DFT results

[r2SCAN meta-GGA] orthorhombic YbPdGa₂ (Cmcm): Ga quadrupolar coupling constant C_Q (absolute value) = 18.0 MHz, highest Ga NQR frequency = 9.28 MHz
[r2SCAN meta-GGA] rhombohedral SrPdPtSn (R3m): Pd quadrupolar coupling constant C_Q (absolute value) = 146 MHz, highest Pd NQR frequency = 43.9 MHz, zz component of the Sn electric-field-gradient tensor in its principal axis system = 19.8 ×10²¹ V/m², EFG asymmetry (Sn) = 0.00